With r2SCAN meta-GGA, we obtain for Co4TaGe4 [P2_1] a cell volume (72 atoms) of 987.8 Å³ and a volume per atom of 13.72 Å³.
With CHGNet 0.3.0+D3(BJ) (machine-learned potential), we obtain for Ga3InP3As [R3m] a cell volume (hexagonal axes) of 523.8 Å³ and a number of formula units Z of 3.
Calculations on NaCN (sodium cyanide) [R3m] with BEEF-vdW yield a cell volume (hexagonal axes, 9 atoms) of 152.6 Å³.
With r²SCAN+rVV10, we obtain for La3CSe2 [Fddd] a cell volume (Z = 16) of 2469 Å³.
With r2SCAN meta-GGA, we obtain for Ti2ZrHfGe2Si6 [C2] a cell volume (24 atoms) of 374.9 Å³ and a volume per atom of 15.62 Å³.
With r2SCAN meta-GGA, we obtain for Ru4Pr8I3 [R-3m] a cell volume (hexagonal axes) of 1485 Å³ and a number of formula units Z of 3.
Calculations on MoNb3 [Fm-3m] with r2SCAN meta-GGA yield a cell volume (16 atoms) of 276.6 Å³.
Calculations on Co8CuCa11Ge12O48 [C2] with r²SCAN+U yield a cell volume (160 atoms) of 1787 Å³.
With r2SCAN meta-GGA, we obtain for Ag2GeSSe2 [Cmc2_1] a cell volume of 584.9 Å³ and a number of atoms in the cell of 24.
With DFT (PBEsol), we obtain for V3Ta3C2N [P3] a cell volume (Z = 1) of 108.1 Å³.
Calculations on HfZr2TiS8 [C222] with MACE-MPA-0 (machine-learned potential) yield a cell volume of 552.7 Å³ and a number of formula units Z of 2.
With DFT (PBEsol), we obtain for Na2B4N5H [Pnma] a cell volume of 530.4 Å³ and a number of formula units Z of 4.